Simulation summary

orthorhombic intermetallic TaVPt6 (Cmmm), +1.6% (001) biaxial strain / r²SCAN / net moment: 0.2 μB/atom
tetragonal Zn2SnSe4 (zinc tin selenide) (I-4), antisite Se on the Zn sublattice (Se_{Zn}), 2c position, (x, y, z) = (0, 0.5, 0.25), growth chemical potentials minimizing the defect's E_form / r2SCAN+rVV10 with HSE06 band edges / formation energy with Fermi level at valence band top (charge +2): 0.71 eV / formation energy with Fermi level at valence band top (charge +1): 0.92 eV / formation energy with Fermi level at valence band top (charge 0): 1.55 eV / formation energy with Fermi level at valence band top (charge -1): 2.95 eV / formation energy with Fermi level at valence band top (charge -2): 4.53 eV
TiAl3 (101) [I4/mmm]/LaBi (100) [Fm-3m] / r2SCAN+rVV10 / work of separation: 1.54 J/m² / shortest distance across: 2.66 Å / contact potential: 0.636 eV
hexagonal Sc3Zr3MnTe2 (scandium zirconium manganese telluride) (P-62m) / r²SCAN / sizes of spin moments (with spin-orbit coupling, Zr): 0.17 μB / sizes of spin moments (with spin-orbit coupling, Mn): 3.29 μB
orthorhombic In3GaP3Sb (Amm2), neutral native Ga interstitial (Ga_{i}), 32-atom supercell, elemental reference states / r²SCAN / defect formation energy: 2.7 eV
AgBi2RhO6 (R3) / r2SCAN + SOC / valence spin splitting: 81 meV / valence spin splitting coefficient α: 0.45 eV Å / conduction spin splitting: 61 meV / conduction spin splitting coefficient α: 0.44 eV Å
trigonal SrClI (P3m1) / rVV10 / lowest optical phonon at the zone centre (negative if imaginary): 89.04 cm⁻¹
orthorhombic Cu3AlO6 (copper aluminum oxide) (Pmma) / r²SCAN / calculated band gap: 0.0 eV
Ba2Al6O11 (Pnnm), (001) surface, ending in 2 O (out of AlO4) over 2 Al, from the bulk band edges / HSE06 / surface electron affinity: 1.2 eV
orthorhombic InOBr (indium oxide bromide) (Pmmn) / LDA / calculated smallest direct gap: 2.069 eV
K2AsF5 (I4mm) / LDA / static permittivity: 7
monoclinic intermetallic Mg3ZnAl (1 1 0) (C2/m), 16.7 Å slab / r2SCAN+D3(BJ) / surface energy: 0.9 J/m2
Mg2Co5GaSi2 (P4/mbm) / r²SCAN / states at the Fermi level: 0.32 per eV per atom
Ba2MnZrTe5 (Cmc21) / r2SCAN+rVV10 / band centre from the valence band top (filled shells, Te 5s): -10.46 eV / electrons per atom (filled shells, Te 5p): 4.9 / band centre from the valence band top (filled shells, Te 5p): -2.03 eV
tetragonal intermetallic BaMgAgSn2 (I-4m2) / r²SCAN / colour CIELAB (L*): 74 / colour CIELAB (a*): -1 / colour CIELAB (b*): 1 / colour CIELAB (C*): 1
alpha-TiNBr (Pmmn), holes / HSE06 + SOC / Seebeck coefficient at 900 K (doping 1e+18 per cm³): 597 μV/K / Seebeck coefficient at 900 K (doping 1e+19 per cm³): 399 μV/K / Seebeck coefficient at 900 K (doping 1e+20 per cm³): 208 μV/K / Seebeck coefficient at 900 K (doping 1e+21 per cm³): 76 μV/K
SrAlSi5O2N7 (P1) / diffusion Monte Carlo on cohesion (with LDA's fixed nodes, against r2SCAN+rVV10) / correction by diffusion Monte Carlo to the cohesive energy: -0.08 eV per atom
tetragonal ordered W0.75Mo0.25 (P4/mmm) / r²SCAN / colour CIELAB (L*): 79 / colour CIELAB (a*): -1 / colour CIELAB (b*): 2 / colour CIELAB (C*): 3
tetragonal intermetallic Ta4MoRh (P4/mmm) / r²SCAN / field gradient Vzz (Mo): 0.48 ×10²¹ V/m² / field gradient's asymmetry (Mo): 0.00 / quadrupole coupling size (Mo): 0.253 MHz / highest NQR line (Mo): 0.076 MHz / field gradient Vzz (Rh): -9.19 ×10²¹ V/m² / field gradient's asymmetry (Rh): 0.00
tetragonal intermetallic InY2Ag (P4/mmm) / PET-MAD-S 1.6 (machine-learned potential) (remark: without LO-TO splitting) / top optical phonon: 145 cm-1
orthorhombic Sc4CuGaO (scandium copper gallium oxide) (Cmcm) / r²SCAN / states at the Fermi level per eV per atom of its element (Sc 3d): 0.11 / states at the Fermi level per eV per atom of its element (Cu 3d): 0.008 / states at the Fermi level per eV per atom of its element (Ga 4s): 0.001 / states at the Fermi level per eV per atom of its element (Ga 4p): 0.043 / states at the Fermi level per eV per atom of its element (O 2p): 0.004
cubic intermetallic Ti3Zn (Pm-3n) / HSE06 / lowest optical phonon at the zone centre (negative if imaginary): 122.7 cm⁻¹
orthorhombic intermetallic TaMo7 (Cmmm) / r²SCAN / absorption of a small sphere in water (400 to 700 nm): 9.5 μm²/μm³ / absorption of a small sphere in water (700 to 1350 nm): 4.0 μm²/μm³
tetragonal intermetallic HfVPd14 (P4/mmm) / r²SCAN / resistivity times mean free path along worst axis: 14.4 ×10⁻¹⁶ Ω m² / spin polarisation of current: 1 %
triclinic NdMoO4Br (P-1), Zr substitutional on Nd (Zr_{Nd}), Wyckoff position 2i (0.1, 0.36, 0.23) / r2SCAN with HSE06 band edges (remark: further charges may be stable) / zero phonon line (hole capture at charge 0): 1.93 eV / relaxation energy (hole capture at charge 0): 1.28 eV / mean phonon energy (hole capture at charge 0): 57 meV / classical barrier to nonradiative capture (hole capture at charge 0): 0.08 eV
Na3Ba3AsSb2, (10-10)-cut slab, thickness ≈ 7 Å, indices referred to the ordered cell, Sr substituted for the outermost Ba / PBEsol+D3 / calculated smallest direct gap: 0.195 eV
C15H17NO3 (P21) / r2SCAN+rVV10 / energy of formation: -0.1 eV/atom
HfZr5Si4 (P4/m), (310) surface / r²SCAN / surface energy: 2.2 J/m2
monoclinic AgGaSeS (Cc) / strained cells' stresses (r2SCAN) / longitudinal modulus, as AMSET was given it: 86 GPa
monoclinic TlNiInI6 (thallium nickel indium iodide) (P21/c) / r2SCAN+U / calculated least direct gap: 1.95 eV
trigonal Ge3Te2Se (P3m1) / r2SCAN+rVV10 and r2SCAN / largest shear thickness coupling k2: 33.9 % / largest clamped film e31f: 4.23 C/m² / largest harvesting figure: 13.9 GPa
monoclinic BaPdO3 (barium palladium oxide) (C2/m) / r²SCAN / volume: 15 Å³/atom